First-principles data

Calculations on orthorhombic NbWMo$_4$ (#35) with HSE12 yield a density of states within about 0.2 eV of the Fermi level of 0.379 states/eV per atom.
Calculations on trigonal Ru$_3$Ir$_2$Co (#164) with DFT-r2SCAN yield a lattice constant a of 2.676 Å, a lattice constant c of 13.01 Å, a density of 15.37 g/cm³, a mean distance to the nearest neighbour of 2.632 Å and a shortest distance between two atoms of 2.588 Å.